DFT results

We ran r2SCAN on Mg3TiO5 [R-3m, no. 166] and found that its volume of the unit cell (hexagonal axes, Z = 24) is 2220 Å³ and its volume per atom is 10.28 Å³.

When Cu4MgCo5O10 [Pm, no. 6] is calculated with r2SCAN+U, the unit cell volume (40 atoms) is 402.4 Å³.

When Mg3O2(OH)2 [P-3m1, no. 164] is calculated with r2SCAN+rVV10, the unit cell volume is 152.3 Å³ and the number of atoms in the cell is 18.

When Sn2SiS2Se4 [P3m1, no. 156] is calculated with optB88-vdW, the unit cell volume is 216.5 Å³ and the number of atoms in the cell is 9.

We ran PET-OMAD-S (machine-learned potential) on Na2MgZnAs2 [P-4m2, no. 115] and found that its conventional cell volume is 129.5 Å³ and its number of formula units Z is 1.

When Mg2Rh3In [Cmmm] is calculated with PBEsol, the cell volume is 182.1 Å³ and the number of formula units Z is 2.

When WVO4 [Cmmm, no. 65] is calculated with PET-OMat-S (machine-learned potential) (remark: doubtful: it relaxed to a cell whose proportions differ from the given one's by over 8%), the unit cell volume is 137.6 Å³ and the number of formula units Z is 2.

We ran PBEsol on SrB2S4 [R-3, no. 148] and found that its conventional cell volume (hexagonal axes, 63 atoms) is 1372 Å³.

When Nb3Co [P4/mmm, no. 123] is calculated with r2SCAN, the unit cell volume is 64.83 Å³ and the number of formula units Z is 1.

When NaAlSe2 [R-3m, no. 166] is calculated with PBEsol+D3, the cell volume (hexagonal axes, 12 atoms) is 244.3 Å³ and the volume per atom is 20.35 Å³.

We ran PBEsol on CuMgS2 [C2/m] and found that its conventional cell volume (Z = 2) is 135.1 Å³.

We ran PBE+D3(BJ) on In4AlGaSe3S3 [Cm, no. 8] and found that its volume of the unit cell is 567.5 Å³, its number of formula units Z is 2 and its volume per atom is 23.65 Å³.

We ran WC on Hf4ZnP [I422, no. 97] and found that its volume of the conventional unit cell is 217.5 Å³ and its number of formula units Z is 2.

When AgSr2LaSe4 [P2/m, no. 10] is calculated with HSE06, the unit cell volume is 230.9 Å³ and the number of atoms in the cell is 8.

We ran r2SCAN on Co2TeO6 [P42/mnm, no. 136] and found that its unit cell volume is 171.9 Å³ and its number of atoms in the cell is 18.

When Pd3P2S8 [P-3m1, no. 164] is calculated with HSE06+D3, the cell volume (13 atoms) is 283.3 Å³.

We ran PBEsol on B2 LiMg and found that its unit-cell volume is 39.78 Å³, its number of atoms in the cell is 2 and its volume per atom is 19.89 Å³.

When MgSiAs2 [Pna21] is calculated with PET-MAD-S 1.6 (machine-learned potential), the unit-cell volume (16 atoms) is 377.2 Å³.

We ran HSEsol on Fe2MnGa [Fm-3m, no. 225] and found that its unit-cell volume (16 atoms) is 213.6 Å³ and its volume per atom is 13.35 Å³.

When NbSi [Cmmm] is calculated with PBE, the conventional cell volume is 63.58 Å³, the number of formula units Z is 2 and the volume per atom is 15.90 Å³.

When Mg2Fe2AuGa7 [C2/c, no. 15] is calculated with PBE, the unit cell volume is 842.9 Å³ and the number of atoms in the cell is 48.

We ran r2SCAN on Zr2WSi6 [C222, no. 21] and found that its cell volume is 276.4 Å³, its number of atoms in the cell is 18 and its volume per atom is 15.35 Å³.

We ran r2SCAN+rVV10 on SrIn2Bi2 [Cmcm, no. 63] and found that its unit cell volume is 618.4 Å³ and its number of atoms in the cell is 20.

When Cu2CdGeSeTe3 [Cm, no. 8] is calculated with r2SCAN, the cell volume V is 435.2 Å³ and the number of atoms in the cell is 16.